Calculated properties

formula & space group & theory & volume per atom [Å³/atom] \\
\hline
cubic Sn2Ac2O7 & Fd-3m, No. 227 & r2SCAN & 15 \\
trigonal ordered In0.5Ga0.5P0.5Sb0.5 & P3m1, No. 156 & SevenNet-0 (machine-learned potential) & 28 \\